{"compound": "YRb₂CsBr₆", "space_group": "P2₁/c", "method": "r2SCAN+SOC", "valence-band spin splitting Δv [meV]": 0.00, "valence-band spin-splitting coefficient α [eV Å]": 0.00, "magnitude of the conduction-band spin splitting [meV]": 0.00, "conduction-band spin-splitting coefficient α [eV Å]": 0.00}
{"compound": "ZrCeBa₂S₆", "space_group": "P2₁/c", "method": "r2SCAN+SOC", "valence-band spin splitting Δv [meV]": 0.00, "valence-band spin-splitting coefficient α [eV Å]": 0.00, "magnitude of the conduction-band spin splitting [meV]": 0.00, "conduction-band spin-splitting coefficient α [eV Å]": 0.00}
{"compound": "SnBaOTe", "space_group": "Pnma", "method": "r2SCAN+SOC", "valence-band spin splitting Δv [meV]": 0.00, "valence-band spin-splitting coefficient α [eV Å]": 0.00, "magnitude of the conduction-band spin splitting [meV]": 0.00, "conduction-band spin-splitting coefficient α [eV Å]": 0.00}
{"compound": "LaI₂F", "space_group": "P6₃/mmc", "method": "r2SCAN+SOC", "valence-band spin splitting Δv [meV]": 0.00, "valence-band spin-splitting coefficient α [eV Å]": 0.00, "magnitude of the conduction-band spin splitting [meV]": 0.00, "conduction-band spin-splitting coefficient α [eV Å]": 0.00}
{"compound": "Cd₂GeSiP₄", "space_group": "I-4", "method": "r2SCAN+SOC", "valence-band spin splitting Δv [meV]": 0.00, "magnitude of the conduction-band spin splitting [meV]": 0.00, "conduction-band spin-splitting coefficient α [eV Å]": 0.08}
{"compound": "SnCaBa", "space_group": "P6₃mc", "method": "r2SCAN+SOC", "valence-band spin splitting Δv [meV]": 63, "magnitude of the conduction-band spin splitting [meV]": 0.00, "conduction-band spin-splitting coefficient α [eV Å]": 0.24}
{"compound": "In₂AuS₃Cl", "space_group": "R-3m", "method": "r2SCAN+SOC", "valence-band spin splitting Δv [meV]": 0.00, "valence-band spin-splitting coefficient α [eV Å]": 0.00, "magnitude of the conduction-band spin splitting [meV]": 0.00, "conduction-band spin-splitting coefficient α [eV Å]": 0.00}
{"compound": "Sn₂Sr₃Ba", "space_group": "Pmc2₁", "method": "r2SCAN+SOC", "valence-band spin splitting Δv [meV]": 0.00, "valence-band spin-splitting coefficient α [eV Å]": 0.12, "magnitude of the conduction-band spin splitting [meV]": 0.00, "conduction-band spin-splitting coefficient α [eV Å]": 0.11}
{"compound": "SnS₂", "space_group": "R-3m", "method": "r2SCAN+SOC", "valence-band spin splitting Δv [meV]": 0.00, "valence-band spin-splitting coefficient α [eV Å]": 0.00, "magnitude of the conduction-band spin splitting [meV]": 0.00, "conduction-band spin-splitting coefficient α [eV Å]": 0.00}
{"compound": "U₃CdCs₄O₁₂", "space_group": "Im-3m", "method": "r2SCAN+SOC", "valence-band spin splitting Δv [meV]": 0.00, "valence-band spin-splitting coefficient α [eV Å]": 0.00, "magnitude of the conduction-band spin splitting [meV]": 0.00, "conduction-band spin-splitting coefficient α [eV Å]": 0.00}
{"compound": "Rb4Y3SbS8", "space_group": "R-3m", "method": "r2SCAN+SOC", "valence-band spin splitting Δv [meV]": 0.00, "valence-band spin-splitting coefficient α [eV Å]": 0.00, "magnitude of the conduction-band spin splitting [meV]": 0.00, "conduction-band spin-splitting coefficient α [eV Å]": 0.00}
{"compound": "Sr₂P₂Se₆", "space_group": "R-3", "method": "r2SCAN+SOC", "valence-band spin splitting Δv [meV]": 0.00, "valence-band spin-splitting coefficient α [eV Å]": 0.00, "magnitude of the conduction-band spin splitting [meV]": 0.00, "conduction-band spin-splitting coefficient α [eV Å]": 0.00}
{"compound": "AgLa₂SbS₅", "space_group": "Cmc2₁", "method": "r2SCAN+SOC", "valence-band spin splitting Δv [meV]": 17, "magnitude of the conduction-band spin splitting [meV]": 63}
{"compound": "Ac₂TeSF₂", "space_group": "P-3m1", "method": "r2SCAN+SOC", "valence-band spin splitting Δv [meV]": 0.00, "valence-band spin-splitting coefficient α [eV Å]": 0.00, "magnitude of the conduction-band spin splitting [meV]": 0.00, "conduction-band spin-splitting coefficient α [eV Å]": 0.00}
{"compound": "GaSe₂", "space_group": "Pm", "method": "r2SCAN+SOC", "valence-band spin splitting Δv [meV]": 0.00, "valence-band spin-splitting coefficient α [eV Å]": 0.16, "magnitude of the conduction-band spin splitting [meV]": 4}
{"compound": "TiMgRb₂S₄", "space_group": "I-4", "method": "r2SCAN+SOC", "valence-band spin splitting Δv [meV]": 26, "magnitude of the conduction-band spin splitting [meV]": 0.00}